| crystal | space group | case | functional | remark | result | observed |
|---|---|---|---|---|---|---|
| Al4V2Zr | I4/mmm | - | r²SCAN | - | magnetic moment 0.00 μB per atom | - |
| RuGdSr2O6 | P2_1/c | - | HSE | - | theoretical band gap 2.40 eV | - |
| Cs2GeSe4 | C2/m | - | r2SCAN+rVV10 | - | formation energy -0.94 eV per atom | - |
| AlAuSe2 | P4_2/m | in the unit cell of AgAlSe2 | r²SCAN | - | theoretical smallest direct gap 3.463 eV | - |
| ZnMgRbBr5 | C2/c | - | r2SCAN+rVV10 | - | theoretical band gap 4.11 eV | - |
| zinc(II) bromide | I4_1/acd | - | HSE | - | theoretical band gap 4.52 eV | - |
| Ba4PdCuZn2 | P-6m2 | - | rVV10 | - | volume 37.3 Å³ per atom | - |
| V2GaInAs4 | Amm2 | - | PBEsol+DMFT | - | theoretical band gap 0.00 eV | - |
| monolayer LaOCl stacked on monolayer PbI2 | - | - | r2SCAN+rVV10 with HSE06 band edges | this method failed a lab check: barrier for holes | hole barrier from the lower sheet into the upper 1.26 eV | - |
| CuGeSbTe | R3m | - | HSE12s | - | theoretical band gap 0.00 eV | - |
| LaPO4 | Pnma | - | r²SCAN | - | energy above hull 57 meV/atom; cohesive energy 6.35 eV/atom; density 4.35 g/cm³ | LaPO4 (monazite, P21/c): density = 5.08 g/cm³ (calculated from cell) |
| Sb3AsS6 | P2_1/m | - | r2SCAN+rVV10 | - | gap slope with pressure 81.7 meV/GPa; theoretical gap slope with log volume -1.87 eV; theoretical least direct gap slope with log volume -1.34 eV; hydrostatic bulk modulus 22.9 GPa | - |
| VTiHgI6 | P312 | - | r2SCAN+U+rVV10 | - | hole mass (in the ab plane) 0.48 m_e; hole mass (along c) 0.33 m_e | - |
| Ni3Sc2Y | P4/mmm | - | GGA-PBEsol | - | lowest optical phonon at the zone centre (negative if imaginary) 83.58 cm⁻¹; resistivity from phonons at 300 K (in the basal plane) 11.55 μΩ cm; resistivity from phonons at 300 K (along c) 15.31 μΩ cm; electron-phonon coupling constant λ 0.332; electrons' mean free path at 300 K 6.797 nm | - |
| Ca3Mg2Ag | Cmmm | - | r²SCAN | - | colour CIELAB (L*) 80; colour CIELAB (a*) 6; colour CIELAB (b*) 0.00; colour CIELAB (C*) 6 | - |
| alpha-krypton(II) fluoride | - | at 6 GPa | HISS | - | theoretical smallest direct gap 6.241 eV | - |
| K2SbF5 | Cmcm | - | r²SCAN | - | mean Bader charge (K) 0.91 e; mean Bader charge (Sb) 2.18 e; mean Bader charge (F) -0.80 e | - |
| SrAc2Se4 | I-42d | - | r2SCAN+rVV10 | - | field gradient Vzz (Sr) 2.54 ×10²¹ V/m²; field gradient's asymmetry (Sr) 0.00; quadrupole coupling size (Sr) 18.7 MHz; highest NQR line (Sr) 3.12 MHz; field gradient Vzz (Ac) 11.2 ×10²¹ V/m²; field gradient's asymmetry (Ac) 0.31 | - |
| AlNaCs2As2 | Ibam | - | r2SCAN+rVV10 | - | quadrupole coupling size (Na) 3.12 MHz; highest NQR line (Na) 1.63 MHz; field gradient Vzz (Al) 0.113 ×10²¹ V/m²; field gradient's asymmetry (Al) 0.10; quadrupole coupling size (Al) 0.400 MHz; highest NQR line (Al) 0.120 MHz | - |
| Mn2NbZrGe2 | P4mm | - | PET-OMat-S (machine-learned potential) | without LO-TO splitting | highest zone-center phonon 294 cm⁻¹ | - |
| Y2H2BrCl3 | P3m1 | - | r²SCAN | - | r2SCAN gap without the coupling 4.48 eV | - |
| dilithium peroxide | Cmce | - | r²SCAN | - | electron effective mass 1.60 electron masses | - |
| Pd5Ge | C2/m | - | r²SCAN | - | elastic constant (C11) 273 GPa; elastic constant (C12) 117 GPa; elastic constant (C13) 132 GPa; elastic constant (C22) 242 GPa; elastic constant (C23) 154 GPa; elastic constant (C33) 218 GPa | - |
| NaSr4O4F | I4/m | - | HSE | - | theoretical band gap 4.98 eV | - |